Calculations on Mg3Hg3S4Se2 (space group P3m1) with r²SCAN yield a volume of the conventional unit cell (Z = 1) of 305.5 Å³ and a volume per atom of 25.46 Å³.
With rev-vdW-DF2, we obtain for rhombohedral Bi2Se3 (space group R-3m) a conventional cell volume (hexagonal axes, 15 atoms) of 434.9 Å³ and a volume per atom of 29.00 Å³.